DFT results

| crystal | space group | case | functional | remark | result |
|---|---|---|---|---|---|
| PbOHCl | C2/m | C on the O site (CO) | r2SCAN+rVV10 with HSE06 band edges | - | number of unpaired spins in charge state -2 0.00 |
| As$_{2}$O$_{5}$ | P4$_{1}$2$_{1}$2 | Mo on the As site (MoAs), position 4a, x/a = 0.1, y/b = 0.1, z/c = 0 | r2SCAN with HSE06 band edges | - | number of unpaired spins in charge state +1 0.00; number of unpaired spins in charge state 0 1 |
| ordered Sn$_{0.5}$Ge$_{0.5}$O$_{2}$ | I4$_{1}$md | Sn-site vacancy (VSn) | r2SCAN with HSE06 band edges | - | number of unpaired spins in charge state +1 1; number of unpaired spins in charge state 0 0.00; number of unpaired spins in charge state -3 1; number of unpaired spins in charge state -4 0.00 |
| RbZn$_{2}$HP$_{2}$O$_{8}$ | P$\bar{1}$ | native O interstitial (O$_{\mathrm{i}}$) | r2SCAN with HSE06 band edges | - | number of unpaired spins in charge state +1 1; number of unpaired spins in charge state 0 0.00; number of unpaired spins in charge state -1 1; number of unpaired spins in charge state -2 0.00 |
| CsK2Ho(PO4)2 | P-3m1 | Cs vacancy | r2SCAN with HSE06 band edges | further charges may be stable | number of unpaired spins in charge state 0 1; number of unpaired spins in charge state -1 0.00 |
| Tl$_{2}$TeO$_{3}$ | P2$_{1}$/c | Cr on the Te site (CrTe) | r2SCAN+rVV10 with HSE06 band edges | - | number of unpaired spins in charge state +2 0.00; number of unpaired spins in charge state +1 1; number of unpaired spins in charge state 0 0.00; number of unpaired spins in charge state -1 1; number of unpaired spins in charge state -2 2 |
| anatase TiO2 | I41/amd | Ce on Ti's site | r2SCAN with HSE06 band edges | - | number of unpaired spins in charge state +3 1; number of unpaired spins in charge state +2 0.00; number of unpaired spins in charge state +1 1; number of unpaired spins in charge state 0 0.00 |
| Ca$_{3}$BN$_{3}$ | P4/mmm | B on the N site (BN), 2g (0, 0, 0.33) | r2SCAN with HSE06 band edges | further charges may be stable | number of unpaired spins in charge state -1 1; number of unpaired spins in charge state -2 0.00 |
| Ta$_{6}$Sr$_{3}$Si$_{4}$O$_{26}$ | P$\bar{6}$2m | La on the Sr site (LaSr) | r2SCAN with HSE06 band edges | further charges may be stable | number of unpaired spins in charge state +1 0.00; number of unpaired spins in charge state 0 1 |
| Ga$_{2}$InAs$_{3}$ | Cc | As on the In site (AsIn) | r2SCAN+rVV10 with HSE06 band edges | - | number of unpaired spins in charge state +2 0.00; number of unpaired spins in charge state +1 1; number of unpaired spins in charge state 0 0.00 |
| MgAg$_{2}$SiS$_{4}$ | I$\bar{4}$ | Al on the Mg site (AlMg) | r2SCAN with HSE06 band edges | further charges may be stable | number of unpaired spins in charge state +1 0.00; number of unpaired spins in charge state 0 1 |
| Y$_{2}$MoO$_{12}$Se$_{3}$ | P$\bar{1}$ | Cl on the O site (ClO), Wyckoff 2i, at 0.21 0.17 0.95 in direct coordinates | r2SCAN with HSE06 band edges | - | number of unpaired spins in charge state +1 0.00; number of unpaired spins in charge state 0 1 |